Computed values

Calculations on Cs2HfBr2Cl3I [Fmm2] with PBEsol yield a bulk modulus B0 of 10 GPa.